Simulation summary

| crystal | space group | functional | result |
|---|---|---|---|
| Ag$_5$SF$_4$ | No. 87 | DFT-r2SCAN | cell volume (Z = 2) 303.8 Å³ |
| ZrTiW2N2 | Amm2 | DFT-r2SCAN | cell volume 157.9 Å³; number of atoms in the cell 12 |
| calcium gold indium germanide Ca$_3$AuIn$_3$Ge$_2$ | No. 189 | DFT-PBEsol | cell volume 206.4 Å³; number of formula units Z 1; volume per atom 22.93 Å³ |
| lanthanum palladium oxide La$_6$Pd$_2$O | No. 14 | DFT-r2SCAN | cell volume (18 atoms) 516.2 Å³ |
| CSi7 | R3m | MACE-MPA-0 (machine-learned potential) | cell volume (hexagonal axes) 432.2 Å³; number of formula units Z 3 |
| La$_4$Y$_2$C$_3$Se$_3$ | No. 12 | PET-OMat-S (machine-learned potential) | cell volume (24 atoms) 558.4 Å³ |
| titanium niobium indium nitride Ti$_3$NbIn$_2$N$_2$ | No. 156 | DFT-r2SCAN | cell volume 116.6 Å³; number of formula units Z 1 |
| Rb$_2$TeBr$_4$I$_2$ | No. 87 | HISS | cell volume 710.2 Å³; number of formula units Z 2; volume per atom 39.46 Å³ |